First-principles data

hybrid DFT (HSE06) run on C₂₀H₁₃Cl₂N₃ (P1̄) finished: computed smallest valence-to-conduction band separation at the same k-point = 4.02 eV, computed band gap with SOC = 3.92 eV
hybrid DFT (HSE06) run on B2 S3 Si1 (Im3̄) finished: computed smallest valence-to-conduction band separation at the same k-point = 0.55 eV
hybrid DFT (HSE06) run on spinel MnSc₂S₄ finished: computed smallest valence-to-conduction band separation at the same k-point = 2.36 eV
hybrid DFT (HSE06) run on Ba2 F1 H1 Te1 (I4̄m2) finished: computed smallest valence-to-conduction band separation at the same k-point = 2.69 eV, computed band gap with SOC = 2.42 eV, computed minimum direct band gap with spin-orbit coupling = 2.42 eV
hybrid DFT (HSE06) run on H1 Na4 O5 V1 (Pnma) finished: computed smallest valence-to-conduction band separation at the same k-point = 5.71 eV, computed band gap with SOC = 5.69 eV
hybrid DFT (HSE06) run on TlRhBr6 (C2/m) finished: computed smallest valence-to-conduction band separation at the same k-point = 2.12 eV, computed band gap with SOC = 2.03 eV, computed minimum direct band gap with spin-orbit coupling = 2.10 eV
hybrid DFT (HSE06) run on Ag1 Ba2 O6 Pu1 (C2/m) finished: computed smallest valence-to-conduction band separation at the same k-point = 2.30 eV
hybrid DFT (HSE06) run on Mn1 N2 Sr1 (P2₁/c) finished: computed smallest valence-to-conduction band separation at the same k-point = 1.24 eV
hybrid DFT (HSE06) run on LiCaNpN3 (P21/m) finished: computed smallest valence-to-conduction band separation at the same k-point = 2.47 eV
hybrid DFT (HSE06) run on orthorhombic europium(III) fluoride finished: computed smallest valence-to-conduction band separation at the same k-point = 4.98 eV
DFT (r2SCAN) run on half-Heusler niobium iron antimonide finished: computed smallest valence-to-conduction band separation at the same k-point = 1.39 eV
hybrid DFT (HSE06) run on Ra1 S2 Sr1 (R3̄m) finished: computed smallest valence-to-conduction band separation at the same k-point = 3.51 eV, computed band gap with SOC = 3.20 eV, computed minimum direct band gap with spin-orbit coupling = 3.40 eV
hybrid DFT (HSE06) run on C₈H₁₀FeN₄O₆S₂ (P1̄) finished: computed smallest valence-to-conduction band separation at the same k-point = 3.34 eV
hybrid DFT (HSE06) run on Eu1 Ge2 In1 O7 (C2) finished: computed smallest valence-to-conduction band separation at the same k-point = 3.57 eV
PBE0 run on O3-lithium cobalt oxide, on the r2SCAN+U structure finished: computed smallest valence-to-conduction band separation at the same k-point = 5.09 eV
hybrid DFT (HSE06) run on GdB3O6 (C2/c) finished: computed smallest valence-to-conduction band separation at the same k-point = 7.53 eV